DFT results

- D023 hafnium trialuminide in I4/mmm: r2SCAN meta-GGA cell volume V 269.2 Å³, number of atoms in the cell 16
- MnFe2Co in Pmmm: GGA-PBEsol conventional cell volume 43.82 Å³, number of formula units Z 1
- ilmenite-type zinc metatitanate in R-3: rigid-ion Morse (force field) cell volume (hexagonal axes) 310.7 Å³, number of atoms in the cell 30
- Au2CuAgIn4Te8 in Amm2: r2SCAN meta-GGA cell volume (Z = 2) 1047 Å³, volume per atom 32.70 Å³
- GaAl3As3Sb in P3m1: r2SCAN meta-GGA volume of the conventional unit cell 195.4 Å³, number of formula units Z 1, volume per atom 24.43 Å³
- SrPd2Ga in P63/mmc: r2SCAN meta-GGA unit-cell volume (8 atoms) 174.8 Å³, volume per atom 21.85 Å³
- MgBe4B3 in P4/mmm: r2SCAN meta-GGA cell volume 68.56 Å³, number of formula units Z 1
- Fe2Co2NiPt3 in Fmmm: GGA-PBEsol unit cell volume (Z = 4) 404.1 Å³
- K2TlScBr6 in Fm-3m: GGA-PBE cell volume V (Z = 4) 1591 Å³, volume per atom 39.79 Å³
- ScLiZnAl in F-43m: PBEsol+SOC unit-cell volume 251.5 Å³, number of atoms in the cell 16, volume per atom 15.72 Å³
- CsNa2Sb in Pmmn: r2SCAN+rVV10 cell volume V (Z = 2) 304.2 Å³
- CdTiO3 in Pnma: r2SCAN+SOC conventional cell volume (20 atoms) 219.5 Å³